Computed values

According to AFQMC on cohesion (against r²SCAN), orthorhombic lithium magnesium nitride has a correction by AFQMC to the cohesive energy of 0.01 eV per atom.
According to AFQMC on cohesion (against r²SCAN), SrBaNBr (R3m) has a correction by AFQMC to the cohesive energy of -0.08 eV per atom.
At the AFQMC on cohesion (against r²SCAN) level, Ga3BN4 (Cm) shows a correction by AFQMC to the cohesive energy of 0.07 eV per atom.